Computed values

Q: What does PET-MAD-S 1.6 (machine-learned potential) give for VGe2 in I4/mmm (+1.8% shear strain between [001] and [110])?
A: The E_strained − E_unstrained is 2.285 meV per atom and the shear component of the stress tensor is 2.871 GPa.

Q: What does PET-OMat-S (machine-learned potential) give for Ce₂CuMg₄Pt in Amm2, no. 38 ([100], [010] shear strain component = +3.38%)?
A: The E_strained − E_unstrained is 4.016 meV per atom and the shear component of the stress tensor is 1.676 GPa.

Q: What does PBEsol give for RbCa2Cl5 in Immm (+3.6% shear strain between [010] and [100])?
A: The E_strained − E_unstrained is 0.814 meV per atom and the shear component of the stress tensor is 0.277 GPa.

Task: estimate the PET-OMat-S+D3(BJ) (machine-learned potential) result for α-N₄Si₃ ([0001], [11-20] shear strain component = +2.25%).
Answer: E_strained − E_unstrained 2.091 meV per atom and shear component of the stress tensor 2.816 GPa